DFT results

Compound  Symmetry  Method  Result  experimental value
filled skutterudite EuOs4Sb12  -  hybrid DFT (HSE06)  lattice parameter a 9.315 Å  a = 9.319 Å (filled skutterudite)
Ac4PtSe3  Cmmm, #65  hybrid DFT (HSE06)  calculated band gap 0.00 eV  -